Computed values

1. ZrH₂I₆ (C2/c, #15): r²SCAN+rVV10 hull distance 19 meV per atom, E_coh per atom 2.72 eV atom⁻¹, mass per unit volume 4.48 g cm⁻³, formation energy per atom including spin-orbit coupling -0.558 eV atom⁻¹
2. SrLaMnWO₆ (I4̄, #82): r²SCAN+U hull distance 47 meV per atom, mass per unit volume 7.09 g cm⁻³
3. YAlTe₃ (Ama2, #40): r²SCAN+rVV10 hull distance 38 meV per atom, E_coh per atom 4.19 eV atom⁻¹, mass per unit volume 4.58 g cm⁻³, formation energy per atom including spin-orbit coupling -1.058 eV atom⁻¹
4. Sr3La2UAs6 (C2/m): r²SCAN+rVV10 hull distance 40 meV per atom, E_coh per atom 4.66 eV atom⁻¹, mass per unit volume 5.86 g cm⁻³, formation energy per atom including spin-orbit coupling -1.462 eV atom⁻¹